Calculated properties

| Compound | Space group | System | Method | Remark | Result |
|---|---|---|---|---|---|
| amorphous B69C31 at 2.101 g/cm³ | - | - | r2SCAN+rVV10 | a learned potential made the glass | system pressure -7.2 GPa |
| Nb2CrMn | Fm-3m | under uniaxial strain of +2% in the [001] direction, other dimensions fixed | DFT-HSE06 | - | N(E) within ~0.2 eV of E_F 0.709 states/eV per atom; mean Fermi velocity ⟨v_F⟩ 4.764 10⁵ m/s; strain energy per atom 7.303 meV atom⁻¹; uniaxial stress σ (positive in tension) 8.224 GPa |
| LaCeSe2F2 | P4mm | - | r2SCAN shifted to the HSE06 gap | - | calculated blueshift of the absorption onset from the bandgap 0.19 eV; threshold energy for direct absorption of 10 per micrometer 3.79 eV; α at 589 nm (direct transitions only) 1.1 per μm; ideal solar cell efficiency η (thickness L = 0.5 μm, direct absorption) 15.5 % |
| SrAs2O4 | C2 | - | r2SCAN+rVV10 and r2SCAN | - | position of the strongest infrared absorption band 755 1/cm; integrated IR intensity (strongest peak) 748 km/mol; total integrated IR intensity 3935 km/mol; highest polar longitudinal optical phonon frequency 825 1/cm |
| Zr5Co2Bi | I4/mcm | - | DFT-r2SCAN | - | magnetic moment 0.00 μB per atom |
| FeZr2F11 | Ibam | - | r2SCAN+U | has imaginary modes; without LO-TO splitting | ω_max(Γ) 689 1/cm |
| V2Au3Sb4 | P63/mmc | - | DFT-r2SCAN | - | ⟨V_Bader⟩(V) 11.6 Å^3; ⟨V_Bader⟩(Au) 21.5 Å^3; ⟨V_Bader⟩(Sb) 25.8 Å^3 |
| V6Fe12Ga5Ge | Pmmm | - | DFT-r2SCAN | - | formation energy from the elements -0.16 eV atom⁻¹ |
| CrTi3(PO4)6 | R3 | - | DFT-r2SCAN | - | Pugh's ratio B/G 1.37; v_l 6.16 km/s; transverse acoustic velocity 3.75 km/s; v_m 4.14 km/s; T_D 524 K; κ_min 1.4 W m⁻¹ K⁻¹ |
| magnesium pyrosulfate | P-1 | oxygen self-interstitial | DD-RSH-CAM | - | (-1/-2) defect level above the top of the valence band 5.43 eV; (-1/-2) defect level below the bottom of the conduction band 6.01 eV |
| YNi4Sn6 | I-42m | - | DFT-r2SCAN | - | mean atomic volume 19.4 Å³ per atom |
| Ca4BiSbN | I4mm | - | r2SCAN+rVV10 | - | DOS at the Fermi level (SOC included) 0.44 per eV per atom |
| TaNi5Zn4 | P4/mmm | - | DFT-r2SCAN | - | R(450 nm) 47 %; R(550 nm) 58 %; R(633 nm) 63 %; R(650 nm) 63 % |
| Sr3TiAl2O9 | P-3m1 | -0.5% biaxial strain in the (0001) plane | DFT-r2SCAN | without LO-TO splitting | ω_max(Γ) 768 1/cm |
| orthorhombic Mo2C(010) deposited on fcc Co(100) | - | - | r2SCAN+rVV10 | - | separation work 4.61 J m-2; shortest distance across the interface 1.92 Å; work function difference (Mo2C minus Co) -0.16 eV |
| Hf4Os3Zn | P4/mmm | - | DFT-r2SCAN | - | bulk modulus B_0 198 GPa |